First-principles data

r²SCAN, Reuss's bound at 300 K predicts that ScSbO4 (P2/c) has a r2SCAN Reuss-averaged bulk modulus at 300 K of 176.7 GPa.